First-principles data

Compound  Space group  Case  Theory  Remark  Result
Ce2NiN2  I4/mmm, tetragonal  -  r²SCAN  -  mean imaginary dielectric constant ε₂ due to interband transitions at wavelengths of 800 to 2500 nm 20
AgSnSeF  P4/nmm, tetragonal  -  r²SCAN  -  4p orbital population per Se atom (occupied states) 4.7; band center ε_4p − E_VBM of occupied Se states -2.71 eV; 2p orbital population per F atom (occupied states) 5.6; band center ε_2p − E_VBM of occupied F states -5.75 eV
Ag2PdO2  Immm, orthorhombic  -  r²SCAN  -  4d orbital population per Ag atom (occupied states) 9.8; band center ε_4d − E_VBM of occupied Ag states -3.38 eV; 4d orbital population per Pd atom (occupied states) 8.5; band center ε_4d − E_VBM of occupied Pd states -3.00 eV; 2p orbital population per O atom (occupied states) 5.0; band center ε_2p − E_VBM of occupied O states -4.31 eV
LiGaMo2O8  P-1, triclinic  p-type carriers  r2SCAN with spin–orbit coupling  The holes are so heavy that they may hop rather than move in bands, which the calculation assumes  Seebeck coefficient at 300 K and a carrier concentration of 1e+18 cm⁻³ 763 μV/K; Seebeck coefficient at 300 K and a carrier concentration of 1e+19 cm⁻³ 565 μV/K; Seebeck coefficient at 300 K and a carrier concentration of 1e+20 cm⁻³ 366 μV/K; Seebeck coefficient at 300 K and a carrier concentration of 1e+21 cm⁻³ 166 μV/K